Calculated properties

compound & symmetry & functional & lowest q = 0 optical phonon frequency ν$_{opt}$ (minus sign if imaginary) [1/cm] \\
\hline
Mg$_{2}$SeTe & P4/mmm & DFT-PBEsol & 39.16 \\